Calculated properties

When the (111) surface of Mn2FeB2 (space group P4/mbm) is calculated with r2SCAN, the specific surface energy is 2.90 J/m2.

When PF3 (space group Ama2) (under an applied pressure of 2 GPa) is calculated with HSE06+D3(BJ), the minimum optical phonon frequency ω_min at the Γ point (imaginary modes negative) is 58.84 cm⁻¹.

When Lu2(CN2)3 (space group C2/m) is calculated with r2SCAN, the computed E_gap is 3.55 eV.

When CaAg3Al2 (space group Cmmm) is calculated with optB88-vdW, the density of electronic states g(E) within roughly 0.2 eV on either side of the Fermi level is 0.351 states/eV per atom.

We ran r²SCAN + SOC on holes in YZnInSe3 (space group Cmcm) and found that its maximum power factor divided by relaxation time at 300 K is 6.3 ×10¹⁰ W/(m K² s), its maximum power factor divided by relaxation time at 600 K is 15 ×10¹⁰ W/(m K² s) and its maximum power factor divided by relaxation time at 900 K is 23 ×10¹⁰ W/(m K² s).

When the (010) surface of P2O5 (space group Fdd2) is calculated with r2SCAN, the specific surface energy is 0.87 J/m2.

When ZrNi4In (space group F-43m) is calculated with r2SCAN, the CIELAB lightness L* is 78, the CIELAB a* is -1, the color parameter b* is -3 and the CIE 1976 a,b chroma is 3.

When B1 ZnO is calculated with r2SCAN, the phonon contribution to the Helmholtz free energy (T = 50 K) is 50 meV per atom, the phonon contribution to the Helmholtz free energy (T = 100 K) is 48 meV per atom, the phonon contribution to the Helmholtz free energy (T = 200 K) is 37 meV per atom, the phonon contribution to the Helmholtz free energy (T = 298 K) is 17 meV per atom, the phonon contribution to the Helmholtz free energy (T = 600 K) is -83 meV per atom and the phonon contribution to the Helmholtz free energy (T = 1000 K) is -275 meV per atom.

We ran r²SCAN+rVV10 on K2Cu2Te5 (space group Cmcm) and found that its 44 component of the elastic stiffness tensor in Voigt notation is 13.8 GPa, its 55 component of the elastic stiffness tensor in Voigt notation is 15.9 GPa and its 66 component of the elastic stiffness tensor in Voigt notation is 20.3 GPa.

We ran r2SCAN on TbOCl (space group P4/nmm) and found that its position of the strongest Raman peak is 526 cm⁻¹ and its mean ε_∞ is 4.04.

We ran r2SCAN on In7P2As3Sb2 (space group R3m) (under uniaxial strain of +1.5% in the [0001] direction) and found that its V/N is 29.8 Å3/atom.

We ran HSE06 + SOC on Cu2MoO4 (space group Fd-3m) and found that its intrinsic Seebeck coefficient at 900 K is -523 μV K⁻¹.

We ran r2SCAN on LuAl2CNO (space group R-3m) and found that its formation enthalpy is -1.81 eV per atom.

When Ca6YSe8 (space group Fm-3m) is calculated with r²SCAN+rVV10, the reflectivity at 450 nm is 17 %, the reflectivity at 550 nm is 14 %, the reflectivity at 633 nm is 11 % and the reflectivity at 650 nm is 11 %.

When Er3Cu4Ge4 (space group Immm) is calculated with r²SCAN, from the optical spectrum, the plasma frequency ω_p of the free electrons is 3.25 eV.

When a cubic boron phosphide (100)/cubic scandium oxide (100) junction is calculated with r²SCAN+rVV10, the work of separation W_sep is 2.20 J/m2, the minimum interfacial distance is 1.31 Å and the interfacial dipole is 2.46 eV.